Calculated properties

r2SCAN gives Ba2ZnMoO6 in Fm-3m an incompressibility of 141 GPa.
MACE-MPA-0 (machine-learned potential) gives Nb₂RuIrO₈ in Imm2 (+1% isotropic strain within the (001) plane) an elastic strain energy of 1.982 meV atom⁻¹ and an avg. in-plane stress (+ = tension) of 2.765 GPa.
r2SCAN predicts that La₂Au₃Ga₅ in Ibam has an imaginary part of the interband dielectric function at 3 eV of 14 and an imaginary part of the interband dielectric function at 5 eV of 7.2.
optB88-vdW predicts that LiPtGa in P6₃/mmc (at the lattice parameters of ZrPtGa) has a near-Fermi-level density of states (DOS, window half-width ≈ 0.2 eV) of 0.347 states/eV per atom.
r²SCAN+rVV10 gives Cu6TaNbTe8 in P-4m2 a 1D u_rms(Cu) at 0 K of 0.049 angstrom, a 1D u_rms(Ta) at 0 K of 0.031 angstrom, a 1D u_rms(Nb) at 0 K of 0.035 angstrom and a 1D u_rms(Te) at 0 K of 0.038 angstrom.
r2SCAN gives RuZn in P6̄m2 a ρ of 10.03 g/cm3, a decomposition energy (negative if stable) of 155 meV atom⁻¹, an atomization energy per atom of 3.85 eV atom⁻¹ and a DOS at E_F of 0.48 per eV per atom.
HSE06 predicts that the N_O-Al_Mg associate in MgO in Fm3̄m has a binding energy E_b ((Al_Mg-N_O)•• formed from Al_Mg• + N_O•, isolated defects minus complex) of -0.32 eV, a binding energy E_b ((Al_Mg-N_O)• formed from Al_Mg• + N_O×, isolated defects minus complex) of 0.21 eV and a binding energy E_b ((Al_Mg-N_O)× formed from Al_Mg• + N_O′, isolated defects minus complex) of 0.88 eV.
r2SCAN predicts that Ta₂Cu in I4/mmm has a magnitude of C_Q(Cu) of 24.7 MHz and a highest NQR transition frequency for Cu of 12.3 MHz.
rev-vdW-DF2 gives the (100) surface of Ti5WGe2Si2 in Cmmm (7.1 Å film) a work function φ of 4.05 eV.
PBEsol predicts that ZrRh₆Ge₄ in P6̄m2 has a near-Fermi-level density of states (DOS, window half-width ≈ 0.4 eV) of 0.474 states/eV per atom.
HSE06 + spin-orbit coupling gives holes in rhombohedral KNbO₃ a thermopower at 900 K for a doping level of 1e+18 cm⁻³ of 850 uV/K, a thermopower at 900 K for a doping level of 1e+19 cm⁻³ of 652 uV/K, a thermopower at 900 K for a doping level of 1e+20 cm⁻³ of 454 uV/K and a thermopower at 900 K for a doping level of 1e+21 cm⁻³ of 256 uV/K.
r2SCAN predicts that dhcp Gd in P6₃/mmc has a Fermi-level DOS projected onto Gd 5d orbitals (per eV per Gd atom) of 0.57 and a Fermi-level DOS projected onto Gd 4f orbitals (per eV per Gd atom) of 0.017.
SevenNet-l3i5 (machine-learned potential) predicts that MoPdNi₂Ge₂ in P4mm ([001] axis strained uniaxially by -1%) has a frequency of the lowest Γ-point optical mode (negative values denote imaginary frequencies) of 80.89 cm-1.
r2SCAN gives BaMg₇Al₅ in Imm2 a shortest Al–Al distance of 2.82 angstrom, a first-neighbor distance r(Mg–Al) of 2.89 angstrom, a shortest Mg–Mg distance of 2.92 angstrom and a first-neighbor distance r(Ba–Mg) of 3.50 angstrom.
r²SCAN + spin-orbit coupling gives SrZrSe₃ in Pnma (remark: The undoped crystal's own electrons and holes change the coefficient by 10 μV/K or more up to 10¹⁸ per cm³ at 600 K and up to 10¹⁹ at 900 K, and the second set's often at heavier doping and lower temperature too. Those values hang on the gap, and on giving electrons and holes the same relaxation time. r2SCAN usually makes a gap too narrow. HSE06 gives these bands a gap of 0.69 eV) a σ_aa/τ at zero doping and T = 300 K of 0.0011 ×10¹⁸ per Ω m s, a σ_aa/τ at zero doping and T = 600 K of 0.11 ×10¹⁸ per Ω m s, a σ_aa/τ at zero doping and T = 900 K of 0.63 ×10¹⁸ per Ω m s, an intrinsic electrical conductivity in the b direction divided by the relaxation time at room temperature of 0.0014 ×10¹⁸ per Ω m s, an intrinsic electrical conductivity in the b direction divided by the relaxation time at 600 K of 0.14 ×10¹⁸ per Ω m s and an intrinsic electrical conductivity in the b direction divided by the relaxation time at 900 K of 0.88 ×10¹⁸ per Ω m s.
r²SCAN+rVV10 gives Ag₂Bi₂Al₂S₃Cl₈ in P6̄2c a rate of change of the band gap with pressure of -29.9 meV/GPa, a calculated hydrostatic deformation potential of the gap (dE_g/dlnV) of 0.72 eV, a calculated volume deformation potential of the minimum direct band gap of 0.72 eV and a bulk modulus of elasticity of 23.9 GPa.